TiV3Pb2Ge2 [P3m1] was studied in r2SCAN+rVV10, where its net magnetic moment μ equals 0.5 μ_B/atom. Within r²SCAN, AlSI [P2<sub>1</sub>/m] is found to have a net magnetic moment μ of 0.0 μ_B/atom. Within PBEsol+SOC, PbCu<sub>2</sub>Dy [Fm-3m] is found to have a net magnetic moment μ of 1.1 μ_B/atom. BeCd<sub>24</sub>Mg<sub>7</sub>Te<sub>32</sub> [Fmm2] was studied in HSEsol, where its net magnetic moment μ equals 0.0 μ_B/atom. Within r2SCAN+rVV10, ZnGdCsSe<sub>3</sub> [Cmcm] is found to have a net magnetic moment μ of 0.0 μ_B/atom. Bi<sub>3</sub>AsTe<sub>3</sub> [P2<sub>1</sub>/m] was studied in r2SCAN+rVV10, where its net magnetic moment μ equals 0.0 μ_B/atom. SnTi<sub>3</sub> [Pmmn] was studied in r²SCAN, where its net magnetic moment μ equals 0.0 μ_B/atom. SnCoCa [P4/nmm] was studied in PBEsol, where its net magnetic moment μ equals 0.2 μ_B/atom. Within r2SCAN+U, Pu<sub>3</sub>CdK<sub>4</sub>O<sub>12</sub> [Im-3m] is found to have a net magnetic moment μ of 0.3 μ_B/atom. Within r2SCAN+rVV10, VSe2 [P-6m2] (remark: the magnetic order is undecided) is found to have a net magnetic moment μ of 0.0 μ_B/atom. Pt<sub>9</sub>Cr<sub>2</sub>V [P4/mmm] was studied in r²SCAN, where its net magnetic moment μ equals 0.6 μ_B/atom. Within r2SCAN+U, cubic quadruple perovskite Mn<sub>7</sub>CaO<sub>12</sub> is found to have a net magnetic moment μ of 1.4 μ_B/atom.